Calculated properties

tetragonal Nb4SrO6 [P4/mmm] was studied in DFT-r2SCAN, where its ΔEf equals -2.64 eV atom⁻¹.
tetragonal Pd3Mg [I4/mmm] was studied in DFT-r2SCAN, where its ΔEf equals -0.46 eV atom⁻¹.
rhombohedral Ba4N2FCl [R-3m] was studied in DFT-r2SCAN, where its ΔEf equals -1.78 eV atom⁻¹.
Tm4Ni13C4 [Cmmm] was studied in DFT-r2SCAN, where its ΔEf equals -0.38 eV atom⁻¹.
Within DFT-r2SCAN, tetragonal Fe2LaC2 [I4/mmm] is found to have a ΔEf of -0.07 eV atom⁻¹.
rhombohedral Ga4PdRh2La [R-3m] was studied in DFT-r2SCAN, where its ΔEf equals -0.73 eV atom⁻¹.
Within DFT-r2SCAN, monoclinic MgSi [P2_1/m] is found to have a ΔEf of -0.03 eV atom⁻¹.
Within DFT-r2SCAN, hexagonal Ta4SiS8 [P6_3/mmc] is found to have a ΔEf of -1.07 eV atom⁻¹.